Compound	Symmetry	Method	Result
tetragonal B₄U	P4/mbm, tetragonal	r2SCAN meta-GGA	ħω_p 0.40 eV; √⟨v_F²⟩ 1.02 ×10⁵ m/s; ρ·λ 367 ×10⁻¹⁶ Ω m²; lowest free-carrier plasma energy 0.39 eV; highest plasma frequency ωp in any direction 0.40 eV; resistivity–mean free path product along the best axis 356 ×10⁻¹⁶ Ω m²
Ca3Ag2Sn	P4/mmm	r2SCAN meta-GGA	ħω_p 5.40 eV; √⟨v_F²⟩ 7.67 ×10⁵ m/s; ρ·λ 13.9 ×10⁻¹⁶ Ω m²; lowest free-carrier plasma energy 3.83 eV; highest plasma frequency ωp in any direction 6.03 eV; resistivity–mean free path product along the best axis 10.9 ×10⁻¹⁶ Ω m²
TiCo2Zn	Fm-3m	r2SCAN meta-GGA	ħω_p 3.58 eV; √⟨v_F²⟩ 3.58 ×10⁵ m/s; ρ·λ 15.8 ×10⁻¹⁶ Ω m²
orthorhombic CaGa₂Y	Amm2, orthorhombic	r2SCAN meta-GGA	ħω_p 2.55 eV; √⟨v_F²⟩ 3.98 ×10⁵ m/s; ρ·λ 32.6 ×10⁻¹⁶ Ω m²; lowest free-carrier plasma energy 1.17 eV; highest plasma frequency ωp in any direction 3.52 eV; resistivity–mean free path product along the best axis 16.4 ×10⁻¹⁶ Ω m²
ScHf2Zn	I4/mmm	r2SCAN meta-GGA	ħω_p 2.57 eV; √⟨v_F²⟩ 2.56 ×10⁵ m/s; ρ·λ 21.4 ×10⁻¹⁶ Ω m²; lowest free-carrier plasma energy 1.58 eV; highest plasma frequency ωp in any direction 2.95 eV; resistivity–mean free path product along the best axis 17.2 ×10⁻¹⁶ Ω m²
orthorhombic Ga₄Mg	Imma, orthorhombic	r2SCAN meta-GGA	ħω_p 8.78 eV; √⟨v_F²⟩ 12.1 ×10⁵ m/s; ρ·λ 8.10 ×10⁻¹⁶ Ω m²; lowest free-carrier plasma energy 8.68 eV; highest plasma frequency ωp in any direction 8.88 eV; resistivity–mean free path product along the best axis 7.87 ×10⁻¹⁶ Ω m²
tetragonal SrZn₄	I4/mmm, tetragonal	r2SCAN meta-GGA	ħω_p 6.08 eV; √⟨v_F²⟩ 7.79 ×10⁵ m/s; ρ·λ 11.0 ×10⁻¹⁶ Ω m²; lowest free-carrier plasma energy 5.69 eV; highest plasma frequency ωp in any direction 6.27 eV; resistivity–mean free path product along the best axis 9.95 ×10⁻¹⁶ Ω m²
tetragonal In₈IrLa₂	P4/mmm, tetragonal	r2SCAN meta-GGA	ħω_p 4.47 eV; √⟨v_F²⟩ 7.18 ×10⁵ m/s; ρ·λ 18.6 ×10⁻¹⁶ Ω m²; lowest free-carrier plasma energy 3.09 eV; highest plasma frequency ωp in any direction 5.02 eV; resistivity–mean free path product along the best axis 15.0 ×10⁻¹⁶ Ω m²
monoclinic AlCu	P2₁/m, monoclinic	r2SCAN meta-GGA	ħω_p 6.08 eV; √⟨v_F²⟩ 9.56 ×10⁵ m/s; ρ·λ 13.5 ×10⁻¹⁶ Ω m²; lowest free-carrier plasma energy 5.56 eV; highest plasma frequency ωp in any direction 6.37 eV; resistivity–mean free path product along the best axis 12.7 ×10⁻¹⁶ Ω m²
orthorhombic B₂Ni₃Sc	Imma, orthorhombic	r2SCAN meta-GGA	ħω_p 3.54 eV; √⟨v_F²⟩ 2.96 ×10⁵ m/s; ρ·λ 12.8 ×10⁻¹⁶ Ω m²; lowest free-carrier plasma energy 2.87 eV; highest plasma frequency ωp in any direction 4.23 eV; resistivity–mean free path product along the best axis 9.57 ×10⁻¹⁶ Ω m²
tetragonal Ni₁₅Sn₄Ti	P4/mmm, tetragonal	r2SCAN meta-GGA	ħω_p 1.92 eV; √⟨v_F²⟩ 1.83 ×10⁵ m/s; ρ·λ 29.2 ×10⁻¹⁶ Ω m²; lowest free-carrier plasma energy 1.55 eV; highest plasma frequency ωp in any direction 2.08 eV; resistivity–mean free path product along the best axis 25.7 ×10⁻¹⁶ Ω m²
trigonal Co₃Sc₂Zr	P3̄m1, trigonal	r2SCAN meta-GGA	ħω_p 4.19 eV; √⟨v_F²⟩ 5.25 ×10⁵ m/s; ρ·λ 15.2 ×10⁻¹⁶ Ω m²; lowest free-carrier plasma energy 4.01 eV; highest plasma frequency ωp in any direction 4.28 eV; resistivity–mean free path product along the best axis 14.6 ×10⁻¹⁶ Ω m²
trigonal As₂BaLiRh₂	P3̄m1, trigonal	r2SCAN meta-GGA	ħω_p 4.47 eV; √⟨v_F²⟩ 5.85 ×10⁵ m/s; ρ·λ 14.8 ×10⁻¹⁶ Ω m²; lowest free-carrier plasma energy 3.37 eV; highest plasma frequency ωp in any direction 4.93 eV; resistivity–mean free path product along the best axis 12.6 ×10⁻¹⁶ Ω m²
monoclinic Ga₂Pd₈Sc	C2/m, monoclinic	r2SCAN meta-GGA	ħω_p 4.06 eV; √⟨v_F²⟩ 4.99 ×10⁵ m/s; ρ·λ 16.3 ×10⁻¹⁶ Ω m²; lowest free-carrier plasma energy 3.57 eV; highest plasma frequency ωp in any direction 4.40 eV; resistivity–mean free path product along the best axis 14.8 ×10⁻¹⁶ Ω m²
Y2FeCoAl4	Amm2	r2SCAN meta-GGA	ħω_p 2.72 eV; √⟨v_F²⟩ 2.72 ×10⁵ m/s; ρ·λ 19.2 ×10⁻¹⁶ Ω m²; lowest free-carrier plasma energy 1.90 eV; highest plasma frequency ωp in any direction 3.38 eV; resistivity–mean free path product along the best axis 12.4 ×10⁻¹⁶ Ω m²
tetragonal CaGe₂IrMg	I4̄m2, tetragonal	r2SCAN meta-GGA	ħω_p 3.64 eV; √⟨v_F²⟩ 4.05 ×10⁵ m/s; ρ·λ 16.4 ×10⁻¹⁶ Ω m²; lowest free-carrier plasma energy 3.06 eV; highest plasma frequency ωp in any direction 3.90 eV; resistivity–mean free path product along the best axis 14.3 ×10⁻¹⁶ Ω m²
monoclinic La₆SSb₂Se₃	C2/m, monoclinic	r2SCAN+rVV10	ħω_p 2.95 eV; √⟨v_F²⟩ 4.73 ×10⁵ m/s; ρ·λ 28.3 ×10⁻¹⁶ Ω m²; lowest free-carrier plasma energy 2.74 eV; highest plasma frequency ωp in any direction 3.07 eV; resistivity–mean free path product along the best axis 26.8 ×10⁻¹⁶ Ω m²
Sc2ZnAl3	P63/mmc	r2SCAN meta-GGA	ħω_p 3.67 eV; √⟨v_F²⟩ 3.71 ×10⁵ m/s; ρ·λ 14.4 ×10⁻¹⁶ Ω m²; lowest free-carrier plasma energy 3.60 eV; highest plasma frequency ωp in any direction 3.80 eV; resistivity–mean free path product along the best axis 13.5 ×10⁻¹⁶ Ω m²
monoclinic Cu₄Y₃Zn₂	C2/m, monoclinic	r2SCAN meta-GGA	ħω_p 4.80 eV; √⟨v_F²⟩ 4.69 ×10⁵ m/s; ρ·λ 11.3 ×10⁻¹⁶ Ω m²; lowest free-carrier plasma energy 4.14 eV; highest plasma frequency ωp in any direction 5.39 eV; resistivity–mean free path product along the best axis 9.61 ×10⁻¹⁶ Ω m²
rhombohedral CaLa₃Pd₈	R3m, rhombohedral	r2SCAN meta-GGA	ħω_p 2.97 eV; √⟨v_F²⟩ 3.82 ×10⁵ m/s; ρ·λ 22.3 ×10⁻¹⁶ Ω m²; lowest free-carrier plasma energy 2.96 eV; highest plasma frequency ωp in any direction 3.01 eV; resistivity–mean free path product along the best axis 21.4 ×10⁻¹⁶ Ω m²
tetragonal Al₂GaSc₉	P4/mmm, tetragonal	r2SCAN meta-GGA	ħω_p 2.72 eV; √⟨v_F²⟩ 2.96 ×10⁵ m/s; ρ·λ 21.7 ×10⁻¹⁶ Ω m²; lowest free-carrier plasma energy 2.56 eV; highest plasma frequency ωp in any direction 2.79 eV; resistivity–mean free path product along the best axis 20.7 ×10⁻¹⁶ Ω m²
Rb6SnF12	R-3	r2SCAN meta-GGA	ħω_p 0.16 eV; √⟨v_F²⟩ 0.14 ×10⁵ m/s; ρ·λ 283 ×10⁻¹⁶ Ω m²; lowest free-carrier plasma energy 0.14 eV; highest plasma frequency ωp in any direction 0.18 eV; resistivity–mean free path product along the best axis 258 ×10⁻¹⁶ Ω m²
tetragonal AsMg₂Pd₉	P4/mmm, tetragonal	r2SCAN meta-GGA	ħω_p 4.05 eV; √⟨v_F²⟩ 3.49 ×10⁵ m/s; ρ·λ 12.7 ×10⁻¹⁶ Ω m²; lowest free-carrier plasma energy 4.04 eV; highest plasma frequency ωp in any direction 4.06 eV; resistivity–mean free path product along the best axis 11.8 ×10⁻¹⁶ Ω m²
monoclinic Mn₄NiPd₅	C2/m, monoclinic	r2SCAN meta-GGA	ħω_p 2.99 eV; √⟨v_F²⟩ 3.65 ×10⁵ m/s; ρ·λ 23.1 ×10⁻¹⁶ Ω m²; lowest free-carrier plasma energy 2.45 eV; highest plasma frequency ωp in any direction 3.28 eV; resistivity–mean free path product along the best axis 19.1 ×10⁻¹⁶ Ω m²
CeSBr3	C2/m	r2SCAN+U	ħω_p 0.41 eV; √⟨v_F²⟩ 0.46 ×10⁵ m/s; ρ·λ 144 ×10⁻¹⁶ Ω m²; lowest free-carrier plasma energy 0.31 eV; highest plasma frequency ωp in any direction 0.51 eV; resistivity–mean free path product along the best axis 97.7 ×10⁻¹⁶ Ω m²
cubic Ca₄F₁₂K₃	Im3̄, cubic	r2SCAN meta-GGA	ħω_p 0.50 eV; √⟨v_F²⟩ 0.39 ×10⁵ m/s; ρ·λ 86.3 ×10⁻¹⁶ Ω m²; degree of transport spin polarisation -100 %
BaHfAu2Ga2	P-6m2	r2SCAN meta-GGA	ħω_p 3.24 eV; √⟨v_F²⟩ 4.06 ×10⁵ m/s; ρ·λ 25.1 ×10⁻¹⁶ Ω m²; lowest free-carrier plasma energy 1.89 eV; highest plasma frequency ωp in any direction 3.74 eV; resistivity–mean free path product along the best axis 22.1 ×10⁻¹⁶ Ω m²
BaSrCa2	Cmcm	r2SCAN meta-GGA	ħω_p 1.38 eV; √⟨v_F²⟩ 2.54 ×10⁵ m/s; ρ·λ 77.6 ×10⁻¹⁶ Ω m²; lowest free-carrier plasma energy 0.98 eV; highest plasma frequency ωp in any direction 1.89 eV; resistivity–mean free path product along the best axis 42.5 ×10⁻¹⁶ Ω m²
monoclinic In₃Pd₂Y₂	C2/m, monoclinic	r2SCAN meta-GGA	ħω_p 3.95 eV; √⟨v_F²⟩ 4.81 ×10⁵ m/s; ρ·λ 16.5 ×10⁻¹⁶ Ω m²; lowest free-carrier plasma energy 3.66 eV; highest plasma frequency ωp in any direction 4.20 eV; resistivity–mean free path product along the best axis 14.9 ×10⁻¹⁶ Ω m²
monoclinic Au₄GaGe	P2/m, monoclinic	r2SCAN meta-GGA	ħω_p 6.38 eV; √⟨v_F²⟩ 9.79 ×10⁵ m/s; ρ·λ 12.5 ×10⁻¹⁶ Ω m²; lowest free-carrier plasma energy 5.81 eV; highest plasma frequency ωp in any direction 6.69 eV; resistivity–mean free path product along the best axis 11.2 ×10⁻¹⁶ Ω m²
tetragonal Au₂SbSc₅	I4/mcm, tetragonal	r2SCAN meta-GGA	ħω_p 1.92 eV; √⟨v_F²⟩ 1.84 ×10⁵ m/s; ρ·λ 27.7 ×10⁻¹⁶ Ω m²; lowest free-carrier plasma energy 1.61 eV; highest plasma frequency ωp in any direction 2.43 eV; resistivity–mean free path product along the best axis 19.7 ×10⁻¹⁶ Ω m²
cubic IrMn₃Si	P2₁3, cubic	r2SCAN meta-GGA	ħω_p 1.95 eV; √⟨v_F²⟩ 2.21 ×10⁵ m/s; ρ·λ 31.4 ×10⁻¹⁶ Ω m²; degree of transport spin polarisation 10 %